Computed values

Within r2SCAN+U, tetragonal K3Co4O8 (#81) is found to have a unit cell volume (15 atoms) of 240.2 Å³.

Within PET-OMat-S (machine-learned potential), tetragonal LaAgPb2Al (#119) is found to have a unit cell volume of 270.5 Å³ and a number of atoms in the cell of 10.

Within r2SCAN+rVV10, Ti5As2 (C2/m) is found to have a unit cell volume of 451.6 Å³, a number of atoms in the cell of 28 and a volume per atom of 16.13 Å³.

Within r2SCAN, monoclinic Ag8Hg3RhSn4Se16 (#8) is found to have a unit cell volume of 1775 Å³ and a number of atoms in the cell of 64.